Task: estimate the r2SCAN+rVV10 with HSE06 band edges result for a MAX-phase Ti2GaN (10-10)/cubic InSb (110) Schottky contact (remark: this method failed a lab check: a barrier's change between two metals on one substrate).
Answer: electron barrier height 0.0182 eV and hole barrier height 0.0706 eV

Q: What does r2SCAN+rVV10 with HSE06 band edges give for a tetragonal TiSb2 (101)/cubic BP (110) Schottky contact (remark: this method failed a lab check: a barrier's change between two metals on one substrate)?
A: The electron barrier height is 1.03 eV and the hole barrier height is 0.922 eV.

Task: estimate the r2SCAN with HSE06 band edges result for TiN on AlSb(110) (remark: this method failed a lab check: a barrier's change between two contacts on one III–V crystal; this method failed a lab check: a barrier's change between two nitrides or other such compounds on Si or Ge).
Answer: electron barrier height 1.19 eV and hole barrier height 0.383 eV

Q: What does r2SCAN+rVV10 with HSE06 band edges give for an orthorhombic Zr3AlN (021)/orthorhombic Zr3N4 (100) Schottky contact (remark: this method failed a lab check: a barrier's change between two metals on one substrate)?
A: The electron barrier height is 0.09 eV and the hole barrier height is 1.86 eV.

Q: What does r2SCAN+rVV10 with HSE06 band edges give for the Cr (110)/Ti-terminated CaTiO3 (010) (orthorhombic perovskite type) interface?
A: The electron barrier height is 0.25 eV.

Q: What does r2SCAN with HSE06 band edges give for a TaRu contact to AlGaAs2 (001) (remark: this method failed its lab check)?
A: The electron barrier height is 0.96 eV and the hole barrier height is 0.78 eV.

In experiments on Mo on Si, the Schottky barrier for electrons is 0.68 eV (300 K, n-type, approximate) and the Schottky barrier for holes is 0.42 eV (p-type diffused guard ring, heavily doped).
Q: What does r2SCAN with HSE06 band edges give for a Mo contact to Si (110)?
A: The electron barrier height is 0.43 eV and the hole barrier height is 0.68 eV.

Q: What does r2SCAN with HSE06 band edges give for a Zr3Ir contact to AlP (001) (remark: this method failed its lab check)?
A: The electron barrier height is 0.43 eV and the hole barrier height is 1.83 eV.

Q: What does r2SCAN with HSE06 band edges give for a PdSn4 contact to GaN (000-1) (remark: this method failed its lab check)?
A: The electron barrier height is 1.48 eV and the hole barrier height is 1.67 eV.

Q: What does r2SCAN+rVV10 with HSE06 band edges give for the K (110)/HfO2 (210) (polar orthorhombic hafnia structure) interface?
A: The electron barrier height is 1.36 eV.

Task: estimate the r2SCAN+rVV10 with HSE06 band edges result for a CaCu5-type ThIr5 (10-10)/cubic AlAs (110) Schottky contact (remark: this method failed a lab check: a barrier's change between two metals on one substrate).
Answer: electron barrier height 0.79 eV and hole barrier height 1.19 eV

Q: What does r2SCAN with HSE06 band edges give for a V2AlC contact to AlAs (001) (remark: this method failed its lab check)?
A: The electron barrier height is 0.79 eV and the hole barrier height is 1.20 eV.